Calculated properties

Compound; Symmetry; System; Method; Remark; Result
Ni6FeZr2; C2/m; double counting: fixed, bands: r2scan, kelvin: 600; r2SCAN+DMFT at 600 K with a fixed double counting, paramagnetic, with an assumed rate for phonons; -; ρ_DMFT(600 K) 86 uOhm cm
Pd2V; Immm; double counting: fixed, bands: r2scan, kelvin: 600; r2SCAN+DMFT at 600 K with a fixed double counting, paramagnetic, with an assumed rate for phonons; with mostly assumed scattering; "ρ_DMFT(600 K) 32 uOhm cm; Seebeck coefficient S at T = 600 K from dynamical mean-field theory -2 μV K⁻¹"